Calculated properties

formula & space group & theory & shortest Cu–Cu bond length [Å] & NN Sc–Cu separation [Å] & NN Sc–Al separation [Å] \\
\hline
Sc8Cu2Al & C2/m & r2SCAN & 2.68 & 2.70 & 2.89 \\